DFT results

compound & symmetry & method & result \\
\hline
hexagonal CaPdP & P$\bar{6}$m2, hexagonal & DFT-r2SCAN & mean Bader basin volume (Ca) 13.5 Å³; mean Bader basin volume (Pd) 22.6 Å³; mean Bader basin volume (P) 23.5 Å³ \\
orthorhombic Mg$_5$ZrAg$_6$ & Immm, orthorhombic & DFT-r2SCAN & energy of formation -0.14 eV/atom \\